{"compound": "Ba2MnS3", "space_group": "Cmcm", "method": "HSE", "theoretical smallest direct gap [eV]": 2.63}
{"compound": "ordered CdSnSb1.5P0.5", "space_group": "#5", "system": "electron transport", "method": "r²SCAN with spin–orbit coupling", "remark": "The undoped crystal's own electrons and holes change the coefficient by 10 μV/K or more up to 10¹⁸ per cm³ at 600 K and up to 10¹⁹ at 900 K, and the second set's often at heavier doping and lower temperature too. Those values hang on the gap, and on giving electrons and holes the same relaxation time. r2SCAN usually makes a gap too narrow. HSE06 gives these bands a gap of 0.26 eV", "maximum S²σ/τ at 300 K [×10¹⁰ W/(m K² s)]": 3.3, "maximum S²σ/τ at 600 K [×10¹⁰ W/(m K² s)]": 15, "maximum S²σ/τ at 900 K [×10¹⁰ W/(m K² s)]": 35}
{"compound": "AuCrGa2Rh4", "space_group": "#123", "method": "r²SCAN with spin–orbit coupling", "Rh orbital moment for magnetization along the c axis [μ_B]": 0.009, "m_L(Rh) with spins along the a direction [μ_B]": 0.011}
{"compound": "HgP14Pb", "space_group": "#62", "system": "Se(P), on the 8d position, fractional coordinates 0.14, 0.05, 0.14", "method": "HSE", "remark": "further charges may be stable", "E(+1/−1) - E_VBM [eV]": 1.57, "E_CBM - E(+1/−1) [eV]": 0.47}
{"compound": "F2HgNi", "space_group": "#43", "method": "r²SCAN+U", "Θ_CW [K]": -46}
{"compound": "C18H32Cl2N2O4", "space_group": "#2", "method": "r²SCAN+rVV10", "∂E_g/∂p [meV/GPa]": -30.8, "theoretical hydrostatic deformation potential of the gap (dE_g/dlnV) [eV]": 0.40, "theoretical direct-gap volume deformation potential a_V [eV]": 0.40, "K [GPa]": 12.9}
{"compound": "ScGaGeTe", "space_group": "P21/m", "system": "2 + 2 superlattice", "method": "PET-OMat-S (machine-learned potential)", "bulk modulus B [GPa]": 33}
{"compound": "MnNi6Pt12", "space_group": "R-3", "method": "r²SCAN", "modulus of the Mn atomic spin moment with SO coupling [μ_B]": 3.93, "modulus of the Ni atomic spin moment with SO coupling [μ_B]": 0.98, "modulus of the Pt atomic spin moment with SO coupling [μ_B]": 0.29, "total spin magnetization with SOC [μB per formula unit]": 12.80}
{"compound": "Hf2Si", "space_group": "#140", "method": "r²SCAN", "hafnium 5d occupation number per atom": 3.1, "band center ε_5d − E_F of occupied Hf states [eV]": -1.71, "silicon 3p occupation number per atom": 3.0, "band center ε_3p − E_F of occupied Si states [eV]": -3.31}
{"compound": "Sr2GeSe4", "space_group": "Ama2", "system": "holes", "method": "r²SCAN with spin–orbit coupling", "maximum S²σ/τ at 300 K [×10¹⁰ W/(m K² s)]": 11, "maximum S²σ/τ at 600 K [×10¹⁰ W/(m K² s)]": 18, "maximum S²σ/τ at 900 K [×10¹⁰ W/(m K² s)]": 20}
{"compound": "Ba2InMg3", "space_group": "#166", "method": "r²SCAN", "abs(C_Q) for Mg [MHz]": 1.25, "highest ν_NQR(Mg) [MHz]": 0.374, "V_zz(In) [×10²¹ V/m²]": 7.78, "(V_xx − V_yy)/V_zz at the In site": 0.00, "abs(C_Q) for In [MHz]": 145, "highest ν_NQR(In) [MHz]": 24.2}
{"compound": "Cl8InNaPb2", "space_group": "#10", "method": "r²SCAN+rVV10", "V_zz(Na) [×10²¹ V/m²]": 0.45, "(V_xx − V_yy)/V_zz at the Na site": 0.16, "abs(C_Q) for Na [MHz]": 1.14, "highest ν_NQR(Na) [MHz]": 0.573, "V_zz(Pb) [×10²¹ V/m²]": 7.00, "(V_xx − V_yy)/V_zz at the Pb site": 0.99}
{"compound": "Zn2Ge3O8", "space_group": "P63mc", "experiment": "Zn2Ge3O8 (ordered spinel, P4332): density = 5.72 g/cm³ (X-ray density)", "method": "r²SCAN+U", "ρ [g/cm3]": 5.92, "formation energy with respect to competing phases [meV atom⁻¹]": 43}
{"compound": "Bi2Hf6Ni", "space_group": "#189", "method": "r²SCAN", "CIE L*": 75, "a* coordinate in CIELAB color space": 0.00, "yellowness (b*)": 3, "chroma C*": 3}
{"compound": "LiBa4Pu3O12", "space_group": "C2/m", "method": "HSE", "theoretical smallest direct gap [eV]": 2.69}
{"compound": "Er6Ni2Sn", "space_group": "Immm", "method": "r²SCAN", "CIE L*": 77, "a* coordinate in CIELAB color space": 1, "yellowness (b*)": 3, "chroma C*": 4}